Compound; Space group; Functional; Result
CaCu5-type SrPt₅; -; LDA; volume of the conventional unit cell (6 atoms) 108.2 Å³
zinc-blende HgSe; -; PBEsol; "unit cell volume (8 atoms) 232.1 Å³; volume per atom 29.01 Å³"
Al₂S₃; I4₁md; mBEEF; "unit cell volume 483.8 Å³; number of atoms in the cell 20"
FeNb4Se8; P63/mmc; r²SCAN; "cell volume V 542.1 Å³; number of formula units Z 2; volume per atom 20.85 Å³"
Cu₂HgGeTe₄; C2; PET-MAD-S 1.6 (machine-learned potential); "cell volume 461.6 Å³; number of formula units Z 2"
NaInHfF6; P312; PBEsol; "volume of the conventional unit cell (Z = 1) 165.6 Å³; volume per atom 18.40 Å³"
Ti₃VSn₂N₂; P3m1; r²SCAN; volume of the unit cell (Z = 1) 113.5 Å³
Ag2HgSnS2TeSe; P1; PBEsol; "unit cell volume 213.2 Å³; number of atoms in the cell 8"